First-principles data

Ga<sub>2</sub>S<sub>5</sub> (space group No. 87); PET-MAD-S 1.6 (machine-learned potential); elastic tensor component C<sub>44</sub>: 22.98 GPa; highest zone-center phonon frequency of the computed cell: 411.4 1/cm; ν (Hill average): 0.145; isotropic aggregate V<sub>P</sub>: 4.535 km/s; transverse wave speed c<sub>T</sub> in a polycrystalline solid: 2.923 km/s; Debye temperature (elastic): 345.7 K
LiCuH (space group No. 123); PET-OMat-S (machine-learned potential) (remark: doubtful: it relaxed to a cell whose proportions differ from the given one's by over 8%); elastic tensor component C<sub>44</sub>: 51.33 GPa; ν (Hill average): 0.308; isotropic aggregate V<sub>P</sub>: 4.993 km/s; transverse wave speed c<sub>T</sub> in a polycrystalline solid: 2.628 km/s; Debye temperature (elastic): 417.5 K
SrCaAu<sub>2</sub>Pb<sub>2</sub> (space group No. 164); PET-OMat-S (machine-learned potential); elastic tensor component C<sub>44</sub>: 16.65 GPa; ν (Hill average): 0.283; isotropic aggregate V<sub>P</sub>: 2.628 km/s; transverse wave speed c<sub>T</sub> in a polycrystalline solid: 1.445 km/s; Debye temperature (elastic): 158.9 K
TiW<sub>5</sub>Sb<sub>2</sub> (space group No. 115); MACE-MPA-0 (machine-learned potential); elastic tensor component C<sub>44</sub>: 49.78 GPa; ν (Hill average): 0.397; isotropic aggregate V<sub>P</sub>: 5.123 km/s; transverse wave speed c<sub>T</sub> in a polycrystalline solid: 2.121 km/s; Debye temperature (elastic): 278.6 K
CaPtSi (space group P4/nmm); MACE-MPA-0 (machine-learned potential); elastic tensor component C<sub>44</sub>: 38.22 GPa; ν (Hill average): 0.339; isotropic aggregate V<sub>P</sub>: 3.913 km/s; transverse wave speed c<sub>T</sub> in a polycrystalline solid: 1.931 km/s; Debye temperature (elastic): 235.1 K
strontium zincate (SrZnO<sub>2</sub>) (space group No. 152); rigid-ion Morse (force field); elastic tensor component C<sub>44</sub>: 26.30 GPa; ν (Hill average): 0.364; isotropic aggregate V<sub>P</sub>: 4.933 km/s; transverse wave speed c<sub>T</sub> in a polycrystalline solid: 2.278 km/s; Debye temperature (elastic): 306.6 K
Y2Sb (space group P4/nmm); SevenNet-l3i5 (machine-learned potential); elastic tensor component C<sub>44</sub>: 14.71 GPa; ν (Hill average): 0.354; isotropic aggregate V<sub>P</sub>: 4.014 km/s; transverse wave speed c<sub>T</sub> in a polycrystalline solid: 1.906 km/s; Debye temperature (elastic): 209.2 K
In<sub>4</sub>Se<sub>3</sub>S (space group No. 156); SevenNet-l3i5+D3(BJ) (machine-learned potential); elastic tensor component C<sub>44</sub>: 7.71 GPa; ν (Hill average): 0.320
Mg6ZnO7 (space group R-3m); PET-MAD-S 1.6 (machine-learned potential); elastic tensor component C<sub>44</sub>: 105.8 GPa; ν (Hill average): 0.204; isotropic aggregate V<sub>P</sub>: 8.883 km/s; transverse wave speed c<sub>T</sub> in a polycrystalline solid: 5.417 km/s; Debye temperature (elastic): 845.3 K
Hg<sub>2</sub>MgSeTe<sub>2</sub> (space group No. 156), lattice parameters set to Hg<sub>2</sub>CdSeTe<sub>2</sub> values; r2SCAN meta-GGA; elastic tensor component C<sub>44</sub>: 12.04 GPa; ν (Hill average): 0.326; isotropic aggregate V<sub>P</sub>: 2.997 km/s; transverse wave speed c<sub>T</sub> in a polycrystalline solid: 1.524 km/s; Debye temperature (elastic): 158.0 K
ZrTiC<sub>2</sub> (space group No. 164); PET-OMat-S (machine-learned potential); elastic tensor component C<sub>44</sub>: 161.0 GPa; ν (Hill average): 0.247; isotropic aggregate V<sub>P</sub>: 8.462 km/s; transverse wave speed c<sub>T</sub> in a polycrystalline solid: 4.906 km/s; Debye temperature (elastic): 715.2 K
Rb<sub>2</sub>AuBr (space group No. 225); DFT (PBEsol); elastic tensor component C<sub>44</sub>: 8.62 GPa; ν (Hill average): 0.247; isotropic aggregate V<sub>P</sub>: 2.297 km/s; transverse wave speed c<sub>T</sub> in a polycrystalline solid: 1.332 km/s; Debye temperature (elastic): 136.2 K
MgHg2ZnTe4 (space group R3m); DFT (PBEsol); elastic tensor component C<sub>44</sub>: 12.65 GPa; ν (Hill average): 0.344; isotropic aggregate V<sub>P</sub>: 3.092 km/s; transverse wave speed c<sub>T</sub> in a polycrystalline solid: 1.509 km/s; Debye temperature (elastic): 158.1 K
ZnHgSeTe (space group P3m1); Stillinger-Weber (force field); elastic tensor component C<sub>44</sub>: 15.26 GPa; ν (Hill average): 0.348; isotropic aggregate V<sub>P</sub>: 3.251 km/s; transverse wave speed c<sub>T</sub> in a polycrystalline solid: 1.570 km/s; Debye temperature (elastic): 173.3 K
BaOsF<sub>6</sub> (space group No. 148); SevenNet-l3i5 (machine-learned potential); elastic tensor component C<sub>44</sub>: 13.25 GPa; ν (Hill average): 0.274; isotropic aggregate V<sub>P</sub>: 2.999 km/s; transverse wave speed c<sub>T</sub> in a polycrystalline solid: 1.673 km/s; Debye temperature (elastic): 224.9 K
Pt<sub>3</sub>Pd (space group No. 194); EAM (force field); elastic tensor component C<sub>44</sub>: 43.08 GPa; ν (Hill average): 0.394; isotropic aggregate V<sub>P</sub>: 4.286 km/s; transverse wave speed c<sub>T</sub> in a polycrystalline solid: 1.792 km/s; Debye temperature (elastic): 244.3 K